## ordered Cd0.5Zn0.5Se (P-4m2), F(Se), under the most favorable growth conditions for the defect
r²SCAN+rVV10 with HSE06 band edges results
defect formation energy E^f for a mid-gap Fermi level: 1.08 eV

## HgCd2S3 (Cmc21), Hg(Cd), under the most favorable growth conditions for the defect
r²SCAN+rVV10 with HSE06 band edges results
defect formation energy E^f for a mid-gap Fermi level: 0.10 eV

## β-ZnP2, V(P), 4e site, x = 0.38, y = 0.57, z = 0.72, in the growth limit that most favours the defect
r²SCAN with HSE06 band edges results
defect formation energy E^f for a mid-gap Fermi level: 2.15 eV

## BaSnSi3O9 (P-6c2), N on O's site, site 6k at 0.42 0.28 0.25, in the growth that favours it most
r²SCAN with HSE06 band edges results
remark: further charges may be stable
defect formation energy E^f for a mid-gap Fermi level: 2.84 eV

## MgIn2SnAs4 (I-42m), V(In), under the most favorable growth conditions for the defect
r²SCAN+rVV10 with HSE06 band edges results
remark: further charges may be stable
defect formation energy E^f for a mid-gap Fermi level: 2.16 eV

## CuAu-ordered InGaP2 (P-4m2), P on Ga's site, in the growth that favours it most
r²SCAN with HSE06 band edges results
defect formation energy E^f for a mid-gap Fermi level: 1.79 eV

## PtN2S2 (C2/m), O on N's site, in equilibrium with the phases into which the crystal would decompose
r²SCAN+rVV10 with HSE06 band edges results
defect formation energy E^f for a mid-gap Fermi level: 2.34 eV

## Mg2Ga2SeS4 (P-3m1), Al(Mg), under the most favorable growth conditions for the defect
r²SCAN+rVV10 with HSE06 band edges results
defect formation energy E^f for a mid-gap Fermi level: -0.10 eV

## Cd4BeSe5 (I-4), Se vacancy, site 2c at 0 0.5 0.25, in the growth that favours it most
r²SCAN+rVV10 with HSE06 band edges results
defect formation energy E^f for a mid-gap Fermi level: 1.42 eV

## PbFCl-type NdSF, V(Nd), under the most favorable growth conditions for the defect
r²SCAN with HSE06 band edges results
remark: further charges may be stable
defect formation energy E^f for a mid-gap Fermi level: 2.87 eV

## ordered AlSb0.5As0.5 (I-42d), V(Al), under the most favorable growth conditions for the defect
r²SCAN+rVV10 with HSE06 band edges results
remark: further charges may be stable
defect formation energy E^f for a mid-gap Fermi level: 2.71 eV

## InP, Sn(P), under the most favorable growth conditions for the defect
r²SCAN+rVV10 with HSE06 band edges results
defect formation energy E^f for a mid-gap Fermi level: 1.38 eV

## heidornite (Na2Ca3B5O8(SO4)2(OH)2Cl), V(H), under the most favorable growth conditions for the defect
r²SCAN with HSE06 band edges results
defect formation energy E^f for a mid-gap Fermi level: 0.73 eV

## CsOH·3H2O (P21/c), V(Cs), under the most favorable growth conditions for the defect
r²SCAN+rVV10 with HSE06 band edges results
remark: further charges may be stable
defect formation energy E^f for a mid-gap Fermi level: 0.78 eV

## Cu2ZnSiS4 (Pc), Li(Zn), under the most favorable growth conditions for the defect
r²SCAN with HSE06 band edges results
defect formation energy E^f for a mid-gap Fermi level: -0.38 eV

## wurtzite GaSb, Te(Sb), under the most favorable growth conditions for the defect
r²SCAN+rVV10 with HSE06 band edges results
defect formation energy E^f for a mid-gap Fermi level: 0.63 eV

## Ga7BN8 (Cm), Be(B), under the most favorable growth conditions for the defect
r²SCAN with HSE06 band edges results
defect formation energy E^f for a mid-gap Fermi level: -1.07 eV

## La2MgTiO6 (P21/c), V(La), under the most favorable growth conditions for the defect
r²SCAN with HSE06 band edges results
remark: further charges may be stable
defect formation energy E^f for a mid-gap Fermi level: 0.96 eV

## MgZn7O8 (P3m1), Mg on Zn's site, site 1b at 1/3 2/3 0.5, in the growth that favours it most
r²SCAN with HSE06 band edges results
defect formation energy E^f for a mid-gap Fermi level: 0.10 eV

## Ca3Ga2N4 (C2/c), H(i), under the most favorable growth conditions for the defect
r²SCAN with HSE06 band edges results
defect formation energy E^f for a mid-gap Fermi level: 1.05 eV

## K2ZrGe2O7 (C2/c), Zr on K's site, in the growth that favours it most
r²SCAN with HSE06 band edges results
defect formation energy E^f for a mid-gap Fermi level: 2.90 eV

## YSnF7 (P21/c), S(F), 4e site, x = 0.02, y = 0.74, z = 0.95, in the growth limit that most favours the defect
r²SCAN with HSE06 band edges results
remark: further charges may be stable
defect formation energy E^f for a mid-gap Fermi level: 2.23 eV

## SrSeO3 (P21/m), N(O), 2e site, x = 0.83, y = 0.25, z = 0.89, in the growth limit that most favours the defect
r²SCAN with HSE06 band edges results
defect formation energy E^f for a mid-gap Fermi level: 3.33 eV

## SrTiSiO5 (C2/c), H(i), under the most favorable growth conditions for the defect
r²SCAN with HSE06 band edges results
remark: further charges may be stable
defect formation energy E^f for a mid-gap Fermi level: -0.17 eV